Sr2TeI2 (P-3m1) by r2SCAN+rVV10 -> conventional cell volume (5 atoms) 210.9 Å³
Hf2ZrTiO8 (Pmm2) by PBE -> conventional cell volume 132.5 Å³, number of atoms in the cell 12
ZnHf5 (P4/mmm) by HSEsol -> conventional cell volume 124.9 Å³, number of formula units Z 1
V5S8 (C2/m) by r2SCAN -> conventional cell volume (26 atoms) 452.1 Å³
CaS2 (I4/mmm) by r2SCAN -> conventional cell volume (6 atoms) 145.6 Å³, volume per atom 24.27 Å³
MoFeO4 (P-43m) by HSE06 -> conventional cell volume 80.94 Å³, number of formula units Z 1
AgAs (P-3m1) by PET-OMat-S (machine-learned potential) -> conventional cell volume (4 atoms) 90.86 Å³, volume per atom 22.71 Å³
VAg2Li2O4 (Amm2) by PBE+U -> conventional cell volume 528.1 Å³, number of formula units Z 4, volume per atom 14.67 Å³